{"formula": "monoclinic Na₂BaPb₂Te₄", "sg": "C2/m, #12", "xc": "DFT-PBEsol", "volume per atom [A^3/atom]": 35.5}
{"formula": "monoclinic CsC₄O₃SF₉", "sg": "P2₁, #4", "xc": "r²SCAN+rVV10", "nearest-neighbour bond length d(C–F) [Å]": 1.33, "nearest-neighbour bond length d(O–S) [Å]": 1.45, "nearest-neighbour bond length d(Cs–O) [Å]": 2.99}
{"formula": "orthorhombic HfGeTe₄", "sg": "Cmc2₁, #36", "xc": "HSE06 + spin-orbit coupling", "intrinsic electrical conductivity divided by the relaxation time at 300 K [×10¹⁸ per Ω m s]": 5.5e-06, "intrinsic electrical conductivity divided by the relaxation time at 600 K [×10¹⁸ per Ω m s]": 0.0079, "intrinsic electrical conductivity divided by the relaxation time at 900 K [×10¹⁸ per Ω m s]": 0.11}
{"formula": "spinel CdCr2S4", "sg": "Fd-3m", "case": "on the r2SCAN structure", "xc": "G₀W₀@r²SCAN", "calculated band gap [eV]": 1.92, "experimental value": "optical gap 1.6 eV (spinel, 300 K, approximate)"}
{"formula": "tetragonal Nb₂Zn", "sg": "I4/mcm, #140", "xc": "DFT-PBEsol", "volume per atom [A^3/atom]": 16.3}
{"formula": "trigonal La₃Zn₂Sn", "sg": "P3̄m1, #164", "case": "Sn-119 Moessbauer spectrometry", "xc": "DFT-r2SCAN", "isomeric shift of Sn referred to CaSnO₃ or SnO₂ [mm/s]": 2.00, "Sn quadrupole splitting [mm/s]": -0.11, "main component V_zz of the EFG tensor at Sn [×10²¹ V/m²]": 1.35, "EFG asymmetry parameter η at the Sn site": 0.00}
{"formula": "orthorhombic CuInSnTe₄", "sg": "Imma, #74", "xc": "TASK", "N(E) within ~0.4 eV of E_F [states/eV per atom]": 0.362}
{"formula": "rhombohedral CdZn₂In₂O₆", "sg": "R3m, #160", "case": "ε_biax = +3% in the (112̄0) plane, all other strains zero", "xc": "DFT-PBEsol", "softest optical mode frequency at q = 0 (negative if unstable) [cm^-1]": 45.73}
{"formula": "tetragonal MgCdRh₈Zn₄Si₂", "sg": "I4/mmm, #139", "xc": "r²SCAN+D3(BJ)-ATM+SOC", "N(E) within ~0.4 eV of E_F [states/eV per atom]": 0.316}
{"formula": "TlYS2", "sg": "R-3m", "xc": "r²SCAN+rVV10", "CBM effective mass [m₀]": 0.94}
{"formula": "cubic GeV₄Se₄S₄", "sg": "F4̄3m, #216", "xc": "DFT-r2SCAN", "real part of the relative permittivity at 633 nm": 6.5, "Im(ε) at 633 nm": 4.6}
{"formula": "monoclinic K₂CuUCl₈", "sg": "P2/m, #10", "xc": "r²SCAN+U", "m*_DOS (electrons) [m₀]": 5.0, "conduction-band effective DOS at 300 K [cm⁻³]": 2.8e+20, "energy of the next same-spin conduction band above the lowest conduction band [eV]": 0.24, "absolute energy difference between the majority- and minority-spin conduction band edges [eV]": 0.93, "hole effective mass [m₀]": 5.5, "effective hole mass for density of states calculations [m₀]": 4.6}
{"formula": "La2ScTiO6", "sg": "P21/c", "xc": "r²SCAN+U", "shear modulus [GPa]": 57.0, "tensile modulus [GPa]": 154, "Poisson's coefficient ν": 0.35, "crystallographic density D_x [g/cm3]": 5.98, "hydrostatic bulk modulus [GPa]": 166, "universal elastic anisotropy index": 1.3}
{"formula": "tetragonal Hf₂TaNi", "sg": "P4/mmm, #123", "xc": "DFT-r2SCAN", "main component V_zz of the EFG tensor at Hf [×10²¹ V/m²]": -3.73, "EFG asymmetry parameter η at the Hf site": 0.00, "absolute value of the nuclear quadrupole coupling constant of hafnium [MHz]": 304, "highest ν_NQR(Hf) [MHz]": 65.2, "main component V_zz of the EFG tensor at Ta [×10²¹ V/m²]": -1.81, "EFG asymmetry parameter η at the Ta site": 0.00}
{"formula": "Zr5CSb3", "sg": "P63/mcm", "xc": "DFT-r2SCAN", "Zr 4d PDOS at E_F (states/eV/Zr atom)": 1.01, "C 2p PDOS at E_F (states/eV/C atom)": 0.23, "Sb 5s PDOS at E_F (states/eV/Sb atom)": 0.030, "Sb 5p PDOS at E_F (states/eV/Sb atom)": 0.14}
{"formula": "hexagonal BaAs", "sg": "P6̄2m, #189", "xc": "r²SCAN+rVV10 and r²SCAN", "wavenumber ν̃ of the most intense IR line [cm^-1]": 99, "intensity of the strongest infrared line [km/mol]": 94.9, "total IR intensity [km/mol]": 310, "frequency of the highest polar LO mode [cm^-1]": 169}
{"formula": "triclinic C₉H₇ClF₃NO₄S", "sg": "P1̄, #2", "xc": "r²SCAN+rVV10", "m*_DOS (electrons) [m₀]": 4.1, "conduction-band effective DOS at 300 K [cm⁻³]": 2.1e+20, "energy separation to the next conduction band [eV]": 0.00, "hole effective mass [m₀]": 9.7, "effective hole mass for density of states calculations [m₀]": 7.6, "effective density of states in the valence band at 300 K [cm⁻³]": 5.2e+20}
{"formula": "tetragonal Sc₄TiAu₅", "sg": "P4/mmm, #123", "xc": "r²SCAN + spin-orbit coupling", "orbital moment per Ti atom (M ∥ a) [μB]": 0.010}
{"formula": "Pb3O2(TeO3)", "sg": "Cmc21", "xc": "r²SCAN+rVV10 shifted to the HSE06 gap", "direct absorption edge (α = 1 μm⁻¹) [eV]": 3.51, "calculated E_onset − E_g [eV]": 0.23, "direct absorption edge (α = 10 μm⁻¹) [eV]": 3.92, "direct-transition absorption coefficient α(589 nm) [per μm]": 0.00, "photovoltaic efficiency limit of a 0.5 μm film from direct optical transitions [%]": 1.2}
{"formula": "tetragonal Ti₅WFe₄", "sg": "P4/mmm, #123", "case": "at 4 gigapascals", "xc": "optB86b-vdW", "N(E) within ~0.2 eV of E_F [states/eV per atom]": 0.477}
{"formula": "monoclinic Mo₂Rh₄Pt₃", "sg": "C2/m, #12", "xc": "DFT-r2SCAN", "DOS at E_F with SOC [per eV per atom]": 0.99}
{"formula": "trigonal AgAuTa₂S₄", "sg": "P3̄m1, #164", "xc": "DFT-r2SCAN", "DOS at E_F with SOC [per eV per atom]": 0.13}
{"formula": "Ge2STe3", "sg": "Cm", "xc": "r²SCAN+D3(BJ)", "volume per atom [A^3/atom]": 33.7}
{"formula": "rhombohedral Ag₆TaF₁₂", "sg": "R3̄, #148", "xc": "DFT-r2SCAN", "first moment of the normalized phonon density of states [cm^-1]": 190, "Debye temperature θ_D from the average phonon frequency [K]": 365, "widest phononic band gap [cm^-1]": 185, "energy of zero-point lattice vibrations [meV/atom]": 35.4, "specific heat capacity at constant volume c_V (T = 298 K) [J/g·K]": 0.406}
{"formula": "monoclinic CaSc₂Te₄", "sg": "P2/m, #10", "case": "temp. 600 K", "xc": "r²SCAN+rVV10", "median group velocity of heat-carrying phonons along the direction of highest thermal conductivity [km/s]": 1.4, "median lifetime of the phonons responsible for heat conduction along the easiest heat-flow direction [ps]": 7.6}
{"formula": "Ge2STe", "sg": "P21/m", "case": "(010) surface, 8.0 Å film", "xc": "DFT-HSE06", "calculated lowest direct bandgap [eV]": 1.037}
{"formula": "Hf2MnCo3", "sg": "P63/mmc", "xc": "r²SCAN + spin-orbit coupling", "magnetization due to electron spin [T]": 0.69}
{"formula": "tetragonal BaHo₂PdO₅", "sg": "P4/mbm, #127", "xc": "DFT-r2SCAN", "remark": "4f levels left out", "dE_g/dP [meV/GPa]": 19.9, "calculated band gap volume deformation potential [eV]": -3.02, "calculated volume deformation potential of the minimum direct band gap [eV]": -3.18, "hydrostatic bulk modulus [GPa]": 152}
{"formula": "RbBiNiCl6", "sg": "P312", "xc": "r²SCAN+U+rVV10", "Ni local moment [μB]": 1.70, "Cl local moment [μB]": 0.04}
{"formula": "Rb2HgGeBr6", "sg": "R-3", "xc": "r²SCAN+rVV10", "volume per atom [A^3/atom]": 32.6}
{"formula": "NaCeAgSe3", "sg": "P21/m", "xc": "r²SCAN + spin-orbit coupling", "spin-orbit-induced spin splitting in the valence band [meV]": 0.00, "spin-splitting coefficient α_VB [eV Å]": 0.00, "energy separation of the spin-split conduction bands [meV]": 0.00, "SOC-induced spin-splitting parameter α (conduction band) [eV Å]": 0.00}
{"formula": "tetragonal TiTaAl₂", "sg": "I4/mmm, #139", "case": "(112)-oriented surface", "xc": "DFT-r2SCAN", "workfunction [eV]": 4.53}